DFT results

compound & space group & functional & result \\
\hline
Cr1 Pt6 Ti1 & P4/mmm & r2SCAN meta-GGA & resistivity–mean free path product along the worst axis 13.5 ×10⁻¹⁶ Ω m²; transport spin polarization -5 % \\
Rh2 Sc2 Zr3 & C2/m & r2SCAN meta-GGA & resistivity–mean free path product along the worst axis 23.7 ×10⁻¹⁶ Ω m² \\
Cu3 Nb2 Zn1 & P6$_{3}$/mmc & r2SCAN meta-GGA & resistivity–mean free path product along the worst axis 20.1 ×10⁻¹⁶ Ω m²; transport spin polarization 1 % \\
Pd1 Sc2 Si3 & Fmmm & r2SCAN meta-GGA & resistivity–mean free path product along the worst axis 21.5 ×10⁻¹⁶ Ω m² \\